DFT results

DFT (PBEsol) run on ScCuCl₄ [I4̄] finished: me* = 2.14 m0
r²SCAN+U+rVV10 run on Cr₂KCs₃Br₉ [P3̄m1] finished: me* = 1.10 m0
DFT (r2SCAN) run on ThBeAcN₃ [P2₁/m] finished: me* = 0.56 m0
DFT (r2SCAN) run on BaLiCl₃ [Pm3̄m] finished: me* = 0.52 m0
SCAN+rVV10 run on Si₃GeC₂ [Cmc2₁], uniaxial ε_[100] = +1%, ε⊥ = 0 finished: me* = 0.30 m0
DFT (r2SCAN) run on SnScO₂F [P4mm] finished: me* = 0.38 m0
MGGAC run on potassium pentaselenide (K₂Se₅) [C2/m] finished: me* = 0.65 m0
DFT (r2SCAN) run on TiSrSi₃O₉ [P6̄c2] finished: me* = 5.60 m0